Computed values

orthorhombic SiGe (#51) was studied in HSEsol, where its theoretical energy gap equals 0.85 eV. In experiments on Si0.5Ge0.5 (alloy, amorphous), the optical gap is 1.45 eV (film, hydrogenated a-Si,Ge:H, about 50 at.% Ge, glow discharge, Tauc plot).
Within HSE06, tetragonal RbNa2NbO4 (#121) is found to have a theoretical energy gap of 5.75 eV.